First-principles data

We ran r2SCAN meta-GGA on the (113) surface plane of Nb3CrB7 (Cmcm) (top layer B, then NbCrB4) and found that its surface energy is 2.35 J m⁻².
We ran r2SCAN meta-GGA on Cu3Al (Immm) and found that its maximum ρλ over the transport axes is 7.64 ×10⁻¹⁶ Ω m².
We ran r2SCAN meta-GGA on cesium tetrafluoroaluminate (CsAlF4) (P-62m) and found that its rms atomic displacement of cesium per Cartesian direction at 0 K is 0.047 Å, its rms atomic displacement of aluminum per Cartesian direction at 0 K is 0.045 Å and its rms atomic displacement of fluorine per Cartesian direction at 0 K is 0.064 Å.
When Sr2MgCuZn2 (Ibam) is calculated with r2SCAN meta-GGA, the calculated band gap is 0.00 eV.
We ran HSE06 hybrid DFT on BaB12H12 (P31c) and found that its ion-clamped dielectric constant is 2.78, its refractive index n is 1.67, its birefringence magnitude is 0.007, its sub-gap reflectivity R is 0.063 and its electronic polarizability is 24.1 Å³ per formula unit.
We ran r2SCAN meta-GGA on Zr2Rh (I4/mmm) and found that its bulk modulus is 141 GPa.
In the lab, Ca2Nb2O7 (phase not stated) shows a refractive index of 1.97 (single crystal, least principal value). We ran HSE06 hybrid DFT on calcium pyroniobate (Ca2Nb2O7) (C2/m) and found that its ion-clamped dielectric constant is 3.21, its refractive index n is 1.79, its birefringence magnitude is 0.088, its sub-gap reflectivity R is 0.080 and its electronic polarizability is 17.8 Å³ per formula unit.
When Cd4TeSe3 (P-4m2) is calculated with r2SCAN+rVV10, the magnetization M is 0.00 μB per atom.
When Li2P2S6 (C2/m) is calculated with r2SCAN meta-GGA, the dω_max/dP is 5.0 cm-1/GPa, the Gruneisen parameter of the highest phonon mode is 0.14, the minimum Grüneisen coefficient of vibrational modes with wavenumbers of at least 50 cm-1 is 0.0 and the bulk modulus (K) is 18 GPa.
We ran HSE06 with spin-orbit coupling on FrPbF3 (R3m) and found that its coefficient of the k-linear term in the conduction-band-edge spin splitting calculated with HSE06 is 1.59 eV Å, its HSE06 overall share of conduction-band-edge spins along a single axis is 50 %, its Eg^dir − Eg (HSE06+SOC) is 0.02 eV, its HSE06 overall share of valence-band-edge spins along a single axis is 50 %, its ΔE_valley (VBM, HSE06) is 0.000 meV and its Rashba contribution to the spin texture at the conduction band edge (HSE06) is 100 %.
We ran DFT (PBEsol) on InGa3Al3P7 (R3m) and found that its calculated band gap is 0.97 eV.
When AgIn5S8 (P-42m) is calculated with r2SCAN+rVV10 and r2SCAN, the vibrational frequency with the highest IR intensity is 259 cm^-1, the intensity of the strongest IR band is 1146 km/mol, the total infrared absorption intensity is 4003 km/mol and the ωLO,max is 358 cm^-1.
When Mn2Te2S (R-3m) is calculated with r2SCAN+rVV10, the density of states at the Fermi energy including spin-orbit interaction is 0.33 per eV per atom.
We ran r2SCAN meta-GGA on SrPdNpO6 (P-31c) and found that its magnitude of CQ(O) is 6.90 MHz and its frequency of the uppermost O NQR line is 2.01 MHz.
When CoNiP6 (C2/m) is calculated with r2SCAN meta-GGA, the magnitude of CQ(Ni) is 9.14 MHz and the frequency of the uppermost Ni NQR line is 4.60 MHz.
When a bilayer with SnSe2 on top of WSeS is calculated with r2SCAN+rVV10, the interlayer adhesion energy is 15.1 meV/Å^2, the interlayer spacing is 3.42 Å and the interfacial dipole is -0.0150 eV.